Computed values

Compound; Symmetry; Functional; Result
Ba1 O3 Zn2; Immm, No. 71; r²SCAN+rVV10; "unit cell volume 157.9 Å³; number of atoms in the cell 12; volume per atom 13.16 Å³"
Pb3In2O6; I4/mmm; HSE06 hybrid DFT; "unit cell volume 352.7 Å³; number of formula units Z 2"
In1 Mg1 Y1; P-62m, No. 189; r²SCAN+rVV10; "unit cell volume 226.2 Å³; number of formula units Z 3"
Ag1 Cu1 Li1 S2; C2/m, No. 12; DFT (PBE); unit cell volume (10 atoms) 201.4 Å³
As3 Na1 Zn4; P4/mmm, No. 123; DFT (PBEsol); "cell volume 161.4 Å³; number of formula units Z 1"
calcio-olivine (Ca2SiO4); -; DFT (PBEsol); "cell volume 382.0 Å³; number of atoms in the cell 28; volume per atom 13.64 Å³"
Al1 Cu1 Te2; Amm2, No. 38; rev-vdW-DF2; "unit cell volume (8 atoms) 201.3 Å³; volume per atom 25.16 Å³"
Mo2 Nb1 Ta1; P2/m, No. 10; MACE-MPA-0 (machine-learned potential); "conventional cell volume 67.23 Å³; number of formula units Z 1"
Al7 Mg1 Y2; P-4m2, No. 115; DFT (PBEsol); "unit cell volume (10 atoms) 200.9 Å³; volume per atom 20.09 Å³"
Na4ZnP2; R-3m; SOGGA; unit cell volume (hexagonal axes, 21 atoms) 511.9 Å³
pyrite-type SnO2; -; r²SCAN+rVV10; "volume of the conventional unit cell 132.5 Å³; number of atoms in the cell 12; volume per atom 11.04 Å³"
B2 MgAu; Pm-3m; DFT (PBEsol); "unit cell volume 34.61 Å³; number of atoms in the cell 2"
rock-salt TlI; -; AM05; "cell volume V (8 atoms) 337.0 Å³; volume per atom 42.13 Å³"
CaIrMnSi2; I-4m2; optB88-vdW; cell volume V (Z = 2) 165.7 Å³
Ge1 Mo3 Si5; Cm, No. 8; DFT (PBE); "conventional cell volume 252.1 Å³; number of formula units Z 2"
ordered CdTe0.5Se0.5; P-4m2, No. 115; DFT (PBEsol); unit cell volume (4 atoms) 125.3 Å³
Al1 Cu6 Ir1; P4/mmm, No. 123; r2SCAN meta-GGA; "unit-cell volume 97.24 Å³; number of atoms in the cell 8; volume per atom 12.16 Å³"
Ca1 Cd1 Ge1; P4/nmm, No. 129; HSE06 hybrid DFT; unit cell volume (6 atoms) 144.3 Å³
Co6 La12 Sn1; Im-3, No. 204; r2SCAN meta-GGA; unit-cell volume (Z = 2) 1060 Å³
NbPt3Zn2; P4/mmm; r2SCAN meta-GGA; unit-cell volume (6 atoms) 88.98 Å³
Ge1 Hf1 N4 Si1; Pm, No. 6; PET-OMAD-S (machine-learned potential); unit cell volume (Z = 2) 180.9 Å³
hcp Ag; -; WC; "unit cell volume 33.83 Å³; number of atoms in the cell 2"
Cu2 Mn1 O6 Pa1; P1, No. 1; r²SCAN+U; "unit cell volume 116.5 Å³; number of atoms in the cell 10"
Hf4 N2 P1 Sn1; P-6m2, No. 187; r2SCAN meta-GGA; "unit cell volume 125.0 Å³; number of atoms in the cell 8; volume per atom 15.63 Å³"